- α-aluminum oxide, Ge–Ge complex (Ge(Al)–Ge(Al)): r2SCAN binding energy (positive if they attract) (Ge_Al(+1) + Ge_Al(+1) → Ge_Al–Ge_Al(+2)) -0.42 eV, binding energy (positive if they attract) (Ge_Al(-1) + Ge_Al(+1) → Ge_Al–Ge_Al(0)) 0.68 eV, binding energy (positive if they attract) (Ge_Al(-1) + Ge_Al(-1) → Ge_Al–Ge_Al(-2)) -0.24 eV
- Rb2USb2Se6 (C2/m, #12): r²SCAN+rVV10 nearest neighbours (U–Se) 2.83 Å, nearest neighbours (Sb–Se) 2.86 Å, nearest neighbours (Rb–Se) 3.42 Å
- sodium lithium beryllium fluoride (Na2LiBe2F7) (P-421m, #113): r2SCAN electron density of states mass 0.64 m_e, effective density of conduction states at 300 K 1.3e+19 per cm³, distance to the next conduction band 2.34 eV, hole mass 7.6 m_e, hole density of states mass 8.4 m_e, effective density of valence states at 300 K 6.1e+20 per cm³
- intermetallic HfTaTc2 (Fm-3m, #225): r2SCAN density 13.98 g/cm³, energy above competing phases 6 meV/atom, cohesive energy 7.27 eV/atom, states at Fermi level 0.78 per eV per atom
- intermetallic Sr6Mg5In (Cmmm, #65): r2SCAN states at the Fermi level 0.78 per eV per atom
- lanthanum bismuth selenide (La6BiSe12) (R-3, #148): MACE-MPA-0 (machine-learned potential) lowest optical phonon at the zone centre (negative if imaginary) -65.81 cm⁻¹
- EuDyAgS3 (C2/m): HSE06 (remark: 4f levels left out) theoretical band gap 1.03 eV
- lanthanum yttrium oxide (LaY7O12) (C2/c, #15), missing O atom (v(O)), Wyckoff position 8f (0.13, 0.36, 0.03): r²SCAN with HSE06 band edges transition level above valence band (-1/-2) 5.34 eV, transition level below conduction band (-1/-2) 0.23 eV
- Sc2Ru5SiB2 (P4/mbm, #127): r2SCAN mean Bader basin volume (Sc) 9.5 Å³, mean Bader basin volume (Ru) 16.3 Å³, mean Bader basin volume (Si) 11.7 Å³, mean Bader basin volume (B) 7.8 Å³
- Ba2GeSb4S10 (P42/mbc, #135), Fe on the Sb site (Fe(Sb)), 8h site at (0.04, 0.84, 0), under the most favorable growth conditions for the defect: r²SCAN+rVV10 with HSE06 band edges formation energy with Fermi level at valence band top (charge +1) 1.14 eV, formation energy with Fermi level at valence band top (charge 0) 1.16 eV, formation energy with Fermi level at valence band top (charge -1) 2.19 eV, formation energy with Fermi level at valence band top (charge -2) 3.88 eV, formation energy with Fermi level at valence band top (charge -3) 5.18 eV
- intermetallic Cd5Ag (P-6m2, #187): r2SCAN (remark: doubtful: two programs disagree under PBEsol) lattice constant c 14.41 Å
- silicon diselenide (P21/c, #14), N on the Se site (N(Se)), Wyckoff 4e, x = 0.49, y = 0.19, z = 0.73: r²SCAN+rVV10 with HSE06 band edges (remark: further charges may be stable) emission width at 300 K (electron capture at charge 0) 0.45 eV
- dithallium telluride (C2/c, #15): B3LYP (remark: it relaxed far from the starting structure) formation energy -0.42 eV per atom [lab value: formation enthalpy -92 kJ/mol, or -0.318 eV/atom (298 K)]
- FeSeCl7 (P1): r²SCAN+U+rVV10 elastic constant (C44) 7.5 GPa, elastic constant (C55) 7.2 GPa, elastic constant (C66) 8.9 GPa, elastic constant (C14) 0.2 GPa, elastic constant (C15) -1.1 GPa, elastic constant (C16) 1.5 GPa
- intermetallic Mg8RhAg2 (Immm, #71): r2SCAN colour CIELAB (L*) 82, colour CIELAB (a*) -1, colour CIELAB (b*) -7, colour CIELAB (C*) 7
- Zr2TiPtSi4 (Pm): PET-OMat-S (machine-learned potential) lowest optical phonon at the zone centre (negative if imaginary) 80.86 cm⁻¹
- amorphous HfO2–SiO2–Al2O3 (49.2 mol% HfO2, 39.1 mol% SiO2, 11.7 mol% Al2O3): r²SCAN+rVV10 (remark: a learned potential made the glass; this method failed its lab check; its conductivities tend to be low) Allen-Feldman thermal conductivity at 300 K 0.694 W/(m K), thermal diffusivity at 300 K 0.315 mm²/s
- lithium calcium bismuth antimonide (Li2Ca2BiSb) (P-6m2, #187): r²SCAN+rVV10 electron density of states mass 1.3 m_e, effective density of conduction states at 300 K 3.7e+19 per cm³, distance to the next conduction band 0.88 eV, hole mass 0.20 m_e, hole density of states mass 0.29 m_e, effective density of valence states at 300 K 3.9e+18 per cm³
- intermetallic LaMo11Ir4 (P1, #1), distant dopant pair: HSE12s (remark: doubtful: the cells may differ in a second way, such as a distortion that only some of them made, so their differences needn't come from the stated change) density of states within about 0.4 eV of the Fermi level 0.776 states/eV per atom
- molybdenite (molybdenum disulphide) (P63/mmc, #194), Fe interstitial defect (Fe(i)): r²SCAN+rVV10 with HSE06 band edges unpaired electrons (charge +2) 4, unpaired electrons (charge +1) 3, unpaired electrons (charge 0) 2, unpaired electrons (charge -1) 1, unpaired electrons (charge -2) 0.00
- Ca2SnBr6 (P-31m), 119Sn Mössbauer spectrum: r²SCAN+rVV10 isomer shift against CaSnO3 or SnO2 (Sn) 4.25 mm/s, quadrupole splitting (Sn) -0.19 mm/s, field gradient Vzz (Sn) 2.30 ×10²¹ V/m², field gradient's asymmetry (Sn) 0.00
- titanium tungsten nickel silicide (TiWNi2Si2) (P21/m, #11), (010) facet, 9.0 Å thick layer: optB86b-vdW work function 4.80 eV
- MgSbSe2Br (C2/m, #12): r²SCAN+rVV10 electron density of states mass 0.62 m_e, effective density of conduction states at 300 K 1.2e+19 per cm³, distance to the next conduction band 0.50 eV, hole mass 1.7 m_e, hole density of states mass 2.3 m_e, effective density of valence states at 300 K 8.5e+19 per cm³
- sodium rhodanide (Pnma, #62), holes: HSE06 with spin–orbit coupling Seebeck coefficient at 300 K (doping 1e+18 per cm³) 649 μV/K, Seebeck coefficient at 300 K (doping 1e+19 per cm³) 451 μV/K, Seebeck coefficient at 300 K (doping 1e+20 per cm³) 255 μV/K, Seebeck coefficient at 300 K (doping 1e+21 per cm³) 79 μV/K
- silver copper niobium selenide (AgCu2NbSe4) (P-42m, #111), missing Se atom (v(Se)): r²SCAN+rVV10 with HSE06 band edges (remark: further charges may be stable) unpaired electrons (charge +1) 1, unpaired electrons (charge 0) 0.00, unpaired electrons (charge -1) 1
- Pt2IrO6 (C2/m): r²SCAN+rVV10 energy above hull 161 meV/atom, cohesive energy 4.72 eV/atom, density 10.71 g/cm³, formation energy with spin-orbit coupling -0.648 eV/atom, cohesive energy with spin-orbit coupling 4.55 eV/atom
- alpha″-Fe8N(001) surface, terminated by half a layer of Fe over Fe4N: r2SCAN work function 3.79 eV
- Zr4InC2Se (P-6m2, #187): r2SCAN plasma frequency 3.01 eV, rms Fermi velocity 5.63 ×10⁵ m/s, resistivity times mean free path 30.9 ×10⁻¹⁶ Ω m², lowest plasma frequency 1.93 eV, highest plasma frequency 3.42 eV, resistivity times mean free path along best axis 24.0 ×10⁻¹⁶ Ω m²
- V2WGe2Si4 (C222): LDA density of states within about 0.2 eV of the Fermi level 0.448 states/eV per atom
- Ba(N3)Cl (P21/m): G0W0 from r²SCAN (with r²SCAN's spin-orbit coupling added) theoretical least direct gap by G0W0 with spin-orbit coupling 7.22 eV, theoretical excess of the least direct gap over the band gap by G0W0 with spin-orbit coupling 0.16 eV
- UNI (P4/nmm, #129): r²SCAN+rVV10 spin polarisation of current 100 %
- ordered Ge0.4375Si0.5625 (P1, #1): r²SCAN shifted to the HSE06 gap refractive index at long wavelengths 3.50, electronic permittivity 12.2, refractive index at 589 nm 4.10, birefringence at long wavelengths 0.005, birefringence at 589 nm 0.029, onset of direct absorption at 1 per μm 2.34 eV